DFT results

r2SCAN+rVV10 run on hexagonal NbSi2(0001)/rhombohedral GeSb2Te4(0001) interface finished: shortest distance across = 2.60 Å, interface dipole = -0.369 eV
DFT-r2SCAN run on hexagonal La3HfP5 (space group P63/mcm) finished: elastic constant (C11) = 148 GPa, elastic constant (C12) = 56.6 GPa, elastic constant (C13) = 49.1 GPa, elastic constant (C33) = 119 GPa, elastic constant (C44) = 49.5 GPa
optB88-vdW run on tetragonal BaPtIrGa2 (space group I-4m2) finished: volume = 21.1 Å³ per atom
r2SCAN + spin-orbit coupling run on tetragonal Fe4Rh5Au (space group P4/mmm) finished: orbital moments (spins along c, Au) = 0.025 μB, orbital moments (spins along a, Au) = 0.018 μB
DFT-r2SCAN run on trigonal Ag7Ga2 (space group P-31m) finished: shear modulus = 23.7 GPa, Young's modulus = 65.9 GPa, Poisson ratio = 0.39, density = 9.67 g/cm³, hydrostatic bulk modulus = 98.1 GPa, universal anisotropy index = 1.9
HSE06 + spin-orbit coupling run on orthorhombic RuSbP (space group Pmn21), electrons as charge carriers finished: highest power factor over relaxation time (300 K) = 7.6 ×10¹⁰ W/(m K² s), highest power factor over relaxation time (600 K) = 23 ×10¹⁰ W/(m K² s), highest power factor over relaxation time (900 K) = 45 ×10¹⁰ W/(m K² s)
DFT-HSE06 run on amorphous SiO2, Au on Si's site (remark: this method missed its lab check; a learned potential made the glass; HSE06 spreads holes too much in silica) finished: standard deviation over sites of the vertical level above valence band (charge 0 to -1) = 0.95 eV, standard deviation over sites of the vertical level above valence band (charge -1 to 0) = 0.18 eV, standard deviation over sites of the vertical level above valence band (charge -2 to -1) = 0.48 eV
DFT-PBEsol run on V2CrB6 (space group P6/mmm) finished: density of states within about 0.4 eV of the Fermi level = 0.451 states/eV per atom, spin polarisation near the Fermi level = 11.87 %, largest spin moment on one atom = 0.945 μB